{"formula": "h-boron nitride", "sg": "P63/mmc, No. 194", "xc": "r2SCAN+rVV10", "elastic compliance sum S11 + S12 at 0 K [1/TPa]": 0.91, "s13(0 K) [1/TPa]": -0.02, "s33(0 K) [1/TPa]": 27.8}
{"formula": "chalcopyrite CdGeAs2", "sg": "I-42d", "xc": "r2SCAN+rVV10", "elastic compliance sum S11 + S12 at 0 K [1/TPa]": 12.6, "s13(0 K) [1/TPa]": -7.77, "s33(0 K) [1/TPa]": 21.8}